Calculations on Pr2TiO5 (Pnma, orthorhombic) with r2SCAN meta-GGA yield a rms displacement at 298 K (Pr, a) of 0.071 Å, a rms displacement at 298 K (Pr, b) of 0.061 Å, a rms displacement at 298 K (Pr, c) of 0.072 Å, a rms displacement at 298 K (Ti, a) of 0.062 Å, a rms displacement at 298 K (Ti, b) of 0.073 Å and a rms displacement at 298 K (Ti, c) of 0.064 Å. With r2SCAN meta-GGA, we obtain for Mn5Ga (Cmmm, orthorhombic) a largest atomic moment of 3.83 μB, a magnetisation of 0.00 T and a size of the spin polarisation at Fermi level of 0.00 %. With r2SCAN+U, we obtain for CaNiP2O7 (P-1) (at 600 K) a lattice thermal conductivity of 2.1 W/(m K), an isotopically pure lattice thermal conductivity of 2.1 W/(m K), a lattice thermal conductivity in 100 nm grains of 1.9 W/(m K), a lattice thermal diffusivity of 0.66 mm²/s, an isochoric heat capacity of 3.17 MJ/(m³ K) and a heat capacity weighted anharmonic linewidth percent of frequency of 4.3. Calculations on ZrNb3C4 (R-3m, rhombohedral) with r2SCAN meta-GGA yield a plasma frequency of 5.49 eV, a rms Fermi velocity of 6.33 ×10⁵ m/s, a resistivity times mean free path of 10.9 ×10⁻¹⁶ Ω m², a lowest plasma frequency of 5.27 eV, a highest plasma frequency of 5.60 eV and a resistivity times mean free path along best axis of 10.5 ×10⁻¹⁶ Ω m². Calculations on CsLiTlCl3 (P21/m) with r2SCAN+rVV10 yield a quadrupole coupling size (Li) of 0.073 MHz, a highest NQR line (Li) of 0.040 MHz, a field gradient Vzz (Tl) of -5.90 ×10²¹ V/m² and a field gradient's asymmetry (Tl) of 0.44. With r2SCAN+rVV10, we obtain for Pt2Bi3Sb (P2_1, monoclinic) a states at the Fermi level per eV per atom of its element (Pt 5d) of 0.11, a states at the Fermi level per eV per atom of its element (Bi 6s) of 0.025, a states at the Fermi level per eV per atom of its element (Bi 6p) of 0.26, a states at the Fermi level per eV per atom of its element (Sb 5s) of 0.030 and a states at the Fermi level per eV per atom of its element (Sb 5p) of 0.21. With CAM-B3LYP, we obtain for CdPb2S3 (Immm, orthorhombic) a theoretical smallest direct gap of 4.223 eV. Calculations on NbInSn (Cmcm, orthorhombic) with DFT (PBEsol) yield a volume of 20 Å³/atom. With r2SCAN meta-GGA, we obtain for ordered IrGe0.5Si0.5 (P2_1/m, monoclinic) an interband ε2 (3 eV) of 15 and an interband ε2 (5 eV) of 13. Calculations on NiTa2O6 (P321, trigonal) with r2SCAN+U yield a bulk over shear modulus of 2.07, a longitudinal sound speed of 6.53 km/s, a transverse sound speed of 3.54 km/s, a mean sound speed of 3.95 km/s, a Debye temperature of 529 K and a minimum lattice thermal conductivity of 1.5 W/(m K). With r2SCAN meta-GGA, we obtain for ordered MoGe0.5Si1.5 (Amm2, orthorhombic) a density of 7.008 g/cm³, a mean distance to the nearest neighbour of 2.598 Å, a lattice constant a of 4.571 Å, a lattice constant b of 4.572 Å, a lattice constant c of 7.910 Å and a mean distance from the Mo site to its 10 nearest neighbours of 2.634 Å. With r2SCAN+rVV10, we obtain for InSbTe3 (R3m) an energy of formation of -0.3 eV/atom. Calculations on W4Cr (I4/m, tetragonal) with r2SCAN meta-GGA yield a volume of 15 Å³/atom. With HSE06 hybrid DFT, we obtain for the Y 3d5/2 core level of YSi2 (P6/mmm, hexagonal) a binding energy from the Fermi level of 155.29 eV. Calculations on cubic perovskite BaFeO3 ((111) in-plane biaxial strain of +2.4%) with HSE06 hybrid DFT yield a density of states within about 0.2 eV of the Fermi level of 0.098 states/eV per atom, a spin polarisation near the Fermi level of 99.91 %, a largest spin moment on one atom of 3.777 μB, an energy relative to the unstrained cell of 14.74 meV/atom and a mean in-plane stress, positive in tension of 7.654 GPa. With SevenNet-0+D3(BJ) (machine-learned potential), we obtain for ordered Sr0.5Ca0.5I2 (P2/m, monoclinic) ((100) in-plane biaxial strain of -1%) a lowest optical phonon at the zone centre (negative if imaginary) of 34.42 cm⁻¹.